C₁₁H₉F₂N₃O₂ (P2₁) by r2SCAN+rVV10 -> mean C Bader volume 9.4 Å^3, mean H Bader volume 6.0 Å^3, mean O Bader volume 16.8 Å^3, mean N Bader volume 12.2 Å^3, mean F Bader volume 14.5 Å^3
Ge₀.₉₃₃Mg₀.₀₆₇Te (R3m), chemically disordered alloy by DFT-HSE06 -> calculated SOC-corrected band gap 0.86 eV, calculated minimum direct energy gap 1.10 eV, calculated bowing constant of the band gap 0.32 eV, optical bowing coefficient including spin–orbit interaction 0.26 eV
Ti2AlC MAX phase (P63/mmc), dilute Mn solute by DFT-r2SCAN (remark: it replaces Al; with a chemical potential of -0.83 eV for the replaced atom) -> solution enthalpy referenced to the pure solute element 0.51 eV
Cl₆CsNaPu (P3̄1c) by r2SCAN+U -> shortest Pu–Cl bond length 2.61 Å, shortest Na–Cl bond length 2.80 Å, shortest Cs–Cl bond length 3.50 Å
Ge₂SeTe (Cm) by r2SCAN-L (remark: doubtful: it includes the strain energy of another functional's geometry) -> ΔH_f -0.11 eV atom⁻¹
Cr₃Mn₃O₁₆Te₂ (P1) by r2SCAN+U -> electron mass 5° off the [101̄] direction 1.4 m0, electron mass 31° off the [11̄0] direction 1.7 m0, effective mass of electrons at an angle of 23° to the crystallographic b axis 10 m0
1L-WS₂/Ir(110) interface by r2SCAN+rVV10 -> ideal work of separation (unrelaxed) 1.72 J/m², vertical separation d_z at the interface 2.18 Å, work function Φ of the contact 4.89 eV
Mn2Rh3Zn (Cmmm) by DFT-r2SCAN -> elastic stiffness C11 320 GPa, elastic stiffness C12 77.7 GPa, elastic stiffness C13 149 GPa, elastic stiffness C22 316 GPa, elastic stiffness C23 150 GPa, elastic stiffness C33 246 GPa